DFT results

At the vdW-DF3-opt2 level, monoclinic Zn3Si2GeP6 (C2, #5) shows an energy of mixing from ZnGeP2 and ZnSiP2 in the P-4m2 structure of 0.031 meV/atom.